First-principles data

Compound	Symmetry	Functional	Remark	Result
cubic HfRh3B	Pm-3m	r2SCAN	-	total magnetization per formula unit 0.00 μ_B
trigonal MnTiSb2	P-3m1	r2SCAN	-	total spin moment per formula unit 4.46 μB
rhombohedral Sr6Nb7O21	R-3	r2SCAN	-	total magnetization per formula unit 0.00 μ_B
CrB-type SrSi	Cmcm	r2SCAN	-	magnetic moment per formula unit 0.00 μB
CuMnO2	C2/m	vdW-DF2	in its own antiferromagnetic order	net magnetic moment 0.00 μB/formula unit
orthorhombic MoTcFeB2	Cmmm	r2SCAN	-	magnetic moment 0.00 μB/formula unit
tetragonal RhSn2	I4/mcm	PBE	-	total moment μ_tot 0.00 μB per formula unit
Bi2OS2	C2/m	r²SCAN+D4	-	total magnetic moment 0.00 μB per formula unit
C6N4S6	P-1	r²SCAN+D4	-	magnetic moment per formula unit 0.00 μB
rhombohedral PbGeTeSe	R3m	PBE	-	total spin moment per formula unit 0.00 μB
monoclinic FeCoNi3	Cm	WC	-	magnetic moment 6.18 μB/formula unit
hexagonal LaNiPt4	P-6m2	PBE	-	magnetic moment 0.00 μB/formula unit
FeAl	Pnma	rev-vdW-DF2	another spin order may be lower	total moment μ_tot 1.78 μB per formula unit
cubic NiIrGa2	Fm-3m	r²SCAN+rVV10	-	magnetic moment 0.00 μB/formula unit
tetragonal Cs2Cu2TiSe4	P42/mcm	r²SCAN+rVV10	-	total moment μ_tot 0.00 μB per formula unit
triclinic Tl2AlTeI3	P-1	r²SCAN+rVV10	-	total magnetization per formula unit 0.00 μ_B
tetragonal KNaIn2Te4	I-4	HSE06	-	total spin moment per formula unit 0.00 μB
orthorhombic EuPtGa	Pnma	PBE	-	total spin moment 0.00 μB per formula unit
tetragonal Ca3PrPd2Hg2	P4/mmm	r2SCAN	4f moments left out; the magnetic order is undecided	magnetic moment 0.44 μB per formula unit
orthorhombic BaPt5Sb3	Cmcm	r2SCAN	-	total magnetization per formula unit 0.00 μ_B
rhombohedral CrBr3	-	r²SCAN+rVV10	-	total spin moment 3.0 μB/formula unit
orthorhombic CrGaS2Br2	Pmm2	r2SCAN	another spin order may be lower	net moment per formula unit 3.0 μB
triclinic AlB3O6	P1	r2SCAN	-	net moment per formula unit 0.00 μB
triclinic Bi3CoNb12O36	P1	r2SCAN	the magnetic order is undecided	total spin moment per formula unit 4.00 μB